{"compound": "Cs3SiF7", "space_group": "P4/mbm", "method": "r2SCAN meta-GGA", "isochoric heat capacity (50 K) [J/(mol K)]": 97, "isochoric heat capacity (100 K) [J/(mol K)]": 145, "isochoric heat capacity (200 K) [J/(mol K)]": 199, "isochoric heat capacity (298 K) [J/(mol K)]": 229, "isochoric heat capacity (600 K) [J/(mol K)]": 260, "isochoric heat capacity (1000 K) [J/(mol K)]": 268}
{"compound": "Hf5CrCo4", "space_group": "P4/mmm", "method": "PBEsol+DMFT", "electronic heat capacity coefficient γ [mJ/(mol K²)]": 65.46}
{"compound": "CoPt(10-10) slab", "space_group": "P-3m1", "system": "film 6.9 angstroms in thickness", "method": "PBEsol+DMFT", "remark": "doubtful: the cells may differ in a second way, such as a distortion that only some of them made, so their differences needn't come from the stated change", "electronic heat capacity coefficient γ [mJ/(mol K²)]": 51.60}
{"compound": "TiSnF6", "space_group": "P21", "method": "a learned potential, harmonic, at constant volume, on a structure that the potential relaxed and DFT didn't", "harmonic heat capacity at 298 K by a learned potential [J/(mol K)]": 166.4}
{"compound": "YRu2GeSi", "space_group": "I4mm", "method": "r2SCAN meta-GGA", "energy above hull [meV/atom]": 0.0, "cohesive energy [eV/atom]": 5.90, "states at Fermi level [per eV per atom]": 0.42, "unenhanced Sommerfeld coefficient [mJ/(mol K²)]": 5.00, "density [g/cm³]": 7.62}
{"compound": "Ba4Y2Cu6NiO15", "space_group": "Cm", "method": "r2SCAN+U", "energy above hull [meV/atom]": 19, "states at Fermi level [per eV per atom]": 0.15, "unenhanced Sommerfeld coefficient [mJ/(mol K²)]": 9.8, "density [g/cm³]": 6.22}
{"compound": "FeNi4Pt7", "space_group": "P-1", "method": "r2SCAN meta-GGA", "energy above hull [meV/atom]": 59, "cohesive energy [eV/atom]": 5.39, "states at Fermi level [per eV per atom]": 0.82, "unenhanced Sommerfeld coefficient [mJ/(mol K²)]": 23.0, "density [g/cm³]": 16.72, "formation energy with spin-orbit coupling [eV/atom]": -0.130}
{"compound": "LaAuSn", "space_group": "F-43m", "method": "PET-OMAD-S (machine-learned potential)", "lowest optical phonon at the zone centre (negative if imaginary) [cm⁻¹]": 108.3, "mean linear thermal expansion coefficient at 300 K [10⁻⁶/K]": 12.58, "mean Grüneisen parameter at 300 K": 1.912, "heat capacity at constant pressure at 300 K [J/(mol K)]": 74.97, "entropy at 298.15 K [J/(mol K)]": 142.14}
{"compound": "YZnGa2", "space_group": "Cmcm", "method": "r2SCAN meta-GGA", "energy above hull [meV/atom]": 97, "cohesive energy [eV/atom]": 3.34, "states at Fermi level [per eV per atom]": 0.35, "unenhanced Sommerfeld coefficient [mJ/(mol K²)]": 3.28, "density [g/cm³]": 6.50}
{"compound": "LaMnRhSi2", "space_group": "I-4m2", "method": "r2SCAN meta-GGA", "energy above hull [meV/atom]": 0.0, "cohesive energy [eV/atom]": 5.27, "states at Fermi level [per eV per atom]": 0.41, "unenhanced Sommerfeld coefficient [mJ/(mol K²)]": 4.85, "density [g/cm³]": 6.59}
{"compound": "Sc3CoRu2Ga3", "space_group": "P-62m", "method": "r2SCAN meta-GGA", "energy above hull [meV/atom]": 84, "cohesive energy [eV/atom]": 4.75, "states at Fermi level [per eV per atom]": 0.63, "unenhanced Sommerfeld coefficient [mJ/(mol K²)]": 13.32, "density [g/cm³]": 6.95}
{"compound": "SrNbF7", "space_group": "P21/m", "method": "r2SCAN meta-GGA", "vibrational entropy (50 K) [J/(mol K)]": 20.7, "vibrational entropy (100 K) [J/(mol K)]": 66.6, "vibrational entropy (200 K) [J/(mol K)]": 152.1, "vibrational entropy (298 K) [J/(mol K)]": 220.5, "vibrational entropy (600 K) [J/(mol K)]": 360.9, "vibrational entropy (1000 K) [J/(mol K)]": 471.6}
{"compound": "Yb2In", "space_group": "Pnma", "method": "r2SCAN meta-GGA", "cohesive energy [eV/atom]": 2.64, "states at Fermi level [per eV per atom]": 1.49, "unenhanced Sommerfeld coefficient [mJ/(mol K²)]": 10.56, "density [g/cm³]": 8.77, "formation energy with spin-orbit coupling [eV/atom]": -0.503}
{"compound": "Pt9ZnIn2", "space_group": "P4/mmm", "method": "r2SCAN meta-GGA", "energy above hull [meV/atom]": 5, "cohesive energy [eV/atom]": 5.19, "states at Fermi level [per eV per atom]": 0.76, "unenhanced Sommerfeld coefficient [mJ/(mol K²)]": 21.5, "density [g/cm³]": 18.07, "formation energy with spin-orbit coupling [eV/atom]": -0.375}
{"compound": "Ta7Te12", "space_group": "C2/m", "method": "r2SCAN+rVV10", "energy above hull [meV/atom]": 66, "cohesive energy [eV/atom]": 5.01, "states at Fermi level [per eV per atom]": 0.43, "unenhanced Sommerfeld coefficient [mJ/(mol K²)]": 19.4, "density [g/cm³]": 9.39, "formation energy with spin-orbit coupling [eV/atom]": -0.350}
{"compound": "NbPdSi", "space_group": "Pnma", "method": "r2SCAN meta-GGA", "energy above hull [meV/atom]": 0.0, "cohesive energy [eV/atom]": 5.78, "states at Fermi level [per eV per atom]": 0.55, "unenhanced Sommerfeld coefficient [mJ/(mol K²)]": 3.90, "density [g/cm³]": 8.36}